Computed values

Task: estimate the r²SCAN result for PtPd$_{3}$Ba$_{4}$Te$_{4}$ (C2).
Answer: unit-cell volume (Z = 2) 707.5 Å³

Q: What does GGA-PBE give for GdCu (Pm-3m)?
A: The volume of the unit cell (Z = 1) is 43.34 Å³ and the volume per atom is 21.67 Å³.

Q: What does HSE give for RhAg$_{16}$Y$_{15}$Se$_{32}$ (P1)?
A: The volume of the unit cell (64 atoms) is 1581 Å³ and the volume per atom is 24.70 Å³.

Q: What does r²SCAN give for Ga$_{2}$Co$_{3}$Ge (Cmmm)?
A: The volume of the unit cell is 140.4 Å³, the number of formula units Z is 2 and the volume per atom is 11.70 Å³.

Task: estimate the r2SCAN+rVV10 result for Ba2Mg4Mn2Rh3Pd4 (Cm).
Answer: unit cell volume 611.7 Å³ and number of atoms in the cell 30

Q: What does PBEsol+D3(BJ) give for HgCdSe$_{2}$ (P4/mmm)?
A: The unit-cell volume (4 atoms) is 87.36 Å³.

Task: estimate the r2SCAN+rVV10 result for Ag$_{4}$CoFePd$_{6}$ (I4/mmm) (remark: not the ground state).
Answer: cell volume V 359.0 Å³ and number of formula units Z 2

Q: What does optB88-vdW give for GeSSe (P3m1)?
A: The volume of the conventional unit cell is 65.88 Å³ and the number of formula units Z is 1.